DFT results

Task: estimate the HSE06 result for ilmenite sodium antimonate.
Answer: BTE-calculated a-axis lattice thermal conductivity κL at T = 300 K at the HSE06 level 12.29 W/(m·K), BTE-calculated LTC along the b axis at 300 K using HSE06 12.29 W/(m·K), κL,c (300 K, BTE, HSE06) 3.13 W/(m·K), phonon MFP at 50% of cumulative κL at 300 K from the HSE06 Boltzmann transport equation 42.5 nm, isotropic average of κl at 300 K in the absence of isotopic disorder (HSE06 Boltzmann transport calculation) 9.26 W/(m·K) and 4-phonon scattering normalised by total scattering for heat-transporting modes at 300 K (phonon Boltzmann equation, HSE06 hybrid DFT) 8.4 %